First-principles data

Calculations on monoclinic Al<sub>3</sub>As<sub>2</sub>GaNP [Cm] with GFN1-xTB (tight binding) yield a unit cell volume of 304.1 Å³, a number of atoms in the cell of 16 and a volume per atom of 19.00 Å³.
Calculations on SrAl2ZrO6 [R32] with rigid-ion Morse (force field) yield a unit cell volume (hexagonal axes) of 311.9 Å³, a number of atoms in the cell of 30 and a volume per atom of 10.40 Å³.
With GGA-PBE, we obtain for orthorhombic chromium(II) iodide [Pmmn] a cell volume of 237.6 Å³, a number of atoms in the cell of 6 and a volume per atom of 39.60 Å³.
Calculations on tetragonal Pb<sub>5</sub>S<sub>2</sub>Se<sub>3</sub> [I4/mmm] with rev-vdW-DF2 yield a conventional cell volume of 588.7 Å³ and a number of formula units Z of 2.